DFT results

CaLaZnSbO6 (Cm) / HSE06 hybrid DFT / volume of the conventional unit cell: 250.3 Å³ / number of atoms in the cell: 20
Ta₂NbWO₈ (P2/m) / DFT (PBE) / volume of the conventional unit cell: 142.1 Å³ / number of atoms in the cell: 12
KScMnCl₆ (P312) / revPBE0 / volume of the conventional unit cell: 274.1 Å³ / number of atoms in the cell: 9
AsI₃ (Pnma) / r2SCAN+rVV10 / volume of the conventional unit cell (Z = 4): 634.4 Å³
Cs₃SbO₄ (Imm2) / BEEF-vdW / volume of the conventional unit cell (Z = 2): 455.0 Å³
Ni₂InGe (Fm3̄m) / DFT (PBEsol) / volume of the conventional unit cell: 220.2 Å³ / number of atoms in the cell: 16 / volume per atom: 13.76 Å³
LiAgO (I4/mmm) / r2SCAN meta-GGA / volume of the conventional unit cell: 316.3 Å³ / number of atoms in the cell: 24
ordered Sn₀.₄Si₀.₆ (Imm2) / DFT (PBEsol) / volume of the conventional unit cell (20 atoms): 506.0 Å³